Computed values

With AM05, we obtain for AlGaS3 (#8) a unit-cell volume (20 atoms) of 379.1 Å³.

With DFT-LDA, we obtain for Al2SeS (#160) a conventional cell volume (hexagonal axes) of 268.3 Å³ and a number of formula units Z of 3.

With r²SCAN, we obtain for BiAlPd2Hf2 (#122) a unit cell volume (24 atoms) of 501.8 Å³.

With GGA-PBEsol, we obtain for Sc2NiInO6 (R3) a unit cell volume (hexagonal axes, Z = 3) of 334.5 Å³.

With HSE, we obtain for In2HgTe4 (#111) a unit cell volume of 253.2 Å³ and a number of atoms in the cell of 7.

Calculations on B3N2P (#187) with GFN1-xTB (tight binding) (remark: doubtful: it relaxed to a cell whose proportions differ from the given one's by over 8%) yield a unit cell volume (12 atoms) of 133.6 Å³.

Calculations on InPd5Sb (#123) with BEEF-vdW yield a conventional cell volume of 127.3 Å³ and a number of formula units Z of 1.

Calculations on Hg4SrGe3 (#123) with GGA-PBEsol yield a volume of the conventional unit cell (8 atoms) of 189.7 Å³.

With r²SCAN, we obtain for TaAm3O6Cl3 (#176) a cell volume (Z = 2) of 388.4 Å³ and a volume per atom of 14.94 Å³.

Calculations on RhYP (#194) with r²SCAN yield a conventional cell volume of 111.4 Å³ and a number of formula units Z of 2.

With r²SCAN+D3(BJ), we obtain for LiAlSe2 (lithium aluminum selenide) (#115) a volume of the conventional unit cell of 90.13 Å³ and a number of formula units Z of 1.

With GGA-PBE, we obtain for W3Ge2Si4 (#12) a unit-cell volume (Z = 2) of 256.9 Å³.

Calculations on PbSr3Se4 (#123) with r²SCAN yield a unit cell volume (Z = 1) of 244.4 Å³.

With revPBE, we obtain for CsSbSe2 (#14) a unit cell volume (16 atoms) of 671.5 Å³.

With r²SCAN+D3(BJ)-ATM, we obtain for Cs2AsOF5 (#107) a volume of the unit cell of 361.4 Å³ and a number of atoms in the cell of 18.

Calculations on MoSTe (#160) with PET-OMAD-S+D3(BJ) (machine-learned potential) yield a volume of the unit cell (hexagonal axes) of 172.5 Å³ and a number of formula units Z of 3.

Calculations on HgPbSe2 (#38) with DFT-LDA yield a unit-cell volume of 193.7 Å³, a number of atoms in the cell of 8 and a volume per atom of 24.21 Å³.

Calculations on NiFeCdO4 (#63) with PBE+U yield a volume of the unit cell of 362.0 Å³, a number of formula units Z of 4 and a volume per atom of 12.93 Å³.

With HSE, we obtain for Sn2NbTaZrHf (#5) a unit-cell volume of 250.5 Å³, a number of formula units Z of 2 and a volume per atom of 20.88 Å³.

Calculations on NiTaO4 (I41md) with MACE-MPA-0 (machine-learned potential) yield a conventional cell volume (Z = 4) of 270.5 Å³.

With vdW-DF-cx, we obtain for Bi6In3Ca2Sr (#12) a unit cell volume of 717.2 Å³, a number of atoms in the cell of 24 and a volume per atom of 29.88 Å³.

With GGA-PBEsol, we obtain for K2PbSnGeSe4 (Cm) a cell volume (18 atoms) of 518.0 Å³ and a volume per atom of 28.78 Å³.

Calculations on CuBC4N4 (copper(I) tetracyanoborate) (#215) with revTPSS yield a unit cell volume (Z = 1) of 160.8 Å³ and a volume per atom of 16.08 Å³.

With r²SCAN, we obtain for Ta5Si (Cmmm) a cell volume of 206.5 Å³, a number of formula units Z of 2 and a volume per atom of 17.21 Å³.

Calculations on beta-Si3N4 (P63/m) with SevenNet-0+D3(BJ) (machine-learned potential) yield a unit-cell volume of 146.4 Å³ and a number of atoms in the cell of 14.

Calculations on GdRh2 (Fd-3m) with B3LYP yield a cell volume V (24 atoms) of 442.3 Å³ and a volume per atom of 18.43 Å³.

With GGA-PBE, we obtain for Sn4Rh (#166) a unit cell volume (hexagonal axes, 15 atoms) of 377.7 Å³.

With GGA-PBEsol, we obtain for InAu2Mg3 (#123) a unit cell volume (6 atoms) of 114.7 Å³.

Calculations on MoWS2Se2 (#187) with GFN1-xTB (tight binding) (remark: doubtful: it relaxed to a cell whose proportions differ from the given one's by over 8%) yield a volume of the unit cell of 109.1 Å³ and a number of formula units Z of 1.

Calculations on GeSnO4 (#65) with rigid-ion Morse (force field) yield a volume of the unit cell of 127.6 Å³, a number of formula units Z of 2 and a volume per atom of 10.64 Å³.

With r²SCAN, we obtain for MgCaNH (#5) a unit cell volume of 420.1 Å³ and a number of formula units Z of 8.

With PET-OMat-S (machine-learned potential), we obtain for ordered Hf0.25Ti0.75 (#47) a unit-cell volume of 74.51 Å³ and a number of atoms in the cell of 4.